Computed values

Q: What does HSE give for n-type conduction in hexagonal SmMgIn (P$\bar{6}$2m)?
A: The highest power factor normalised by the relaxation time at 300 K is 1.5 ×10¹⁰ W/(m K² s), the highest power factor normalised by the relaxation time at 600 K is 5.4 ×10¹⁰ W/(m K² s) and the highest power factor normalised by the relaxation time at 900 K is 10 ×10¹⁰ W/(m K² s).

Task: estimate the HSE06 + SOC result for hole transport in monoclinic Sr$_{2}$MgTeO$_{6}$ (C2/m).
Answer: highest power factor normalised by the relaxation time at 300 K 27 ×10¹⁰ W/(m K² s), highest power factor normalised by the relaxation time at 600 K 52 ×10¹⁰ W/(m K² s) and highest power factor normalised by the relaxation time at 900 K 61 ×10¹⁰ W/(m K² s)

Task: estimate the HSE06 + SOC result for n-type conduction in hexagonal Na$_{3}$Bi (P6$_{3}$/mmc).
Answer: highest power factor normalised by the relaxation time at 300 K 0.97 ×10¹⁰ W/(m K² s), highest power factor normalised by the relaxation time at 600 K 2.5 ×10¹⁰ W/(m K² s) and highest power factor normalised by the relaxation time at 900 K 4.9 ×10¹⁰ W/(m K² s)

Q: What does HSE06 + SOC give for hole transport in icosahedral boron arsenide (B$_{6}$As)?
A: The highest power factor normalised by the relaxation time at 300 K is 35 ×10¹⁰ W/(m K² s), the highest power factor normalised by the relaxation time at 600 K is 89 ×10¹⁰ W/(m K² s) and the highest power factor normalised by the relaxation time at 900 K is 130 ×10¹⁰ W/(m K² s).

Q: What does r2SCAN + SOC give for n-type conduction in monoclinic CaGe$_{4}$O$_{9}$ (C2)?
A: The highest power factor normalised by the relaxation time at 300 K is 2.5 ×10¹⁰ W/(m K² s), the highest power factor normalised by the relaxation time at 600 K is 6.9 ×10¹⁰ W/(m K² s) and the highest power factor normalised by the relaxation time at 900 K is 12 ×10¹⁰ W/(m K² s).

Task: estimate the r2SCAN + SOC result for electrons in HfTiS4 (C2/m) (remark: The undoped crystal's own electrons and holes change the coefficient by 10 μV/K or more up to 10¹⁹ per cm³ at 600 K and up to 10²⁰ at 900 K, and the second set's often at heavier doping and lower temperature too. Those values, of which some even have their sign reversed, hang on the gap, and on giving electrons and holes the same relaxation time. r2SCAN usually makes a gap too narrow. HSE06 gives these bands a gap of 1.09 eV).
Answer: highest power factor normalised by the relaxation time at 300 K 19 ×10¹⁰ W/(m K² s), highest power factor normalised by the relaxation time at 600 K 51 ×10¹⁰ W/(m K² s) and highest power factor normalised by the relaxation time at 900 K 77 ×10¹⁰ W/(m K² s)

Task: estimate the HSE06 + SOC result for hole transport in tetragonal Ag$_{2}$CuPS$_{4}$ (I$\bar{4}$).
Answer: highest power factor normalised by the relaxation time at 300 K 32 ×10¹⁰ W/(m K² s), highest power factor normalised by the relaxation time at 600 K 61 ×10¹⁰ W/(m K² s) and highest power factor normalised by the relaxation time at 900 K 71 ×10¹⁰ W/(m K² s)

Q: What does HSE06 + SOC give for n-type conduction in hexagonal TiS$_{2}$ (P6$_{3}$mc)?
A: The highest power factor normalised by the relaxation time at 300 K is 47 ×10¹⁰ W/(m K² s), the highest power factor normalised by the relaxation time at 600 K is 89 ×10¹⁰ W/(m K² s) and the highest power factor normalised by the relaxation time at 900 K is 130 ×10¹⁰ W/(m K² s).

Task: estimate the r2SCAN + SOC result for n-type conduction in α-ZrW$_{2}$O$_{8}$.
Answer: highest power factor normalised by the relaxation time at 300 K 12 ×10¹⁰ W/(m K² s), highest power factor normalised by the relaxation time at 600 K 12 ×10¹⁰ W/(m K² s) and highest power factor normalised by the relaxation time at 900 K 12 ×10¹⁰ W/(m K² s)

Q: What does r2SCAN + SOC give for n-type conduction in orthorhombic ZrP$_{2}$O$_{7}$ (Pnnm)?
A: The max. power factor/τ (Seebeck magnitude ≥ 100 μV/K, T = 300 K) is 3.8 ×10¹⁰ W/(m K² s).

Task: estimate the HSE06 + SOC result for n-type conduction in trigonal HfMo$_{2}$O$_{8}$ (P$\bar{3}$m1).
Answer: highest power factor normalised by the relaxation time at 300 K 9.7 ×10¹⁰ W/(m K² s), highest power factor normalised by the relaxation time at 600 K 28 ×10¹⁰ W/(m K² s) and highest power factor normalised by the relaxation time at 900 K 44 ×10¹⁰ W/(m K² s)

Task: estimate the r2SCAN + SOC result for n-type conduction in tetragonal ZnBeSe$_{2}$ (I$\bar{4}$2d).
Answer: highest power factor normalised by the relaxation time at 300 K 8.2 ×10¹⁰ W/(m K² s), highest power factor normalised by the relaxation time at 600 K 30 ×10¹⁰ W/(m K² s) and highest power factor normalised by the relaxation time at 900 K 64 ×10¹⁰ W/(m K² s)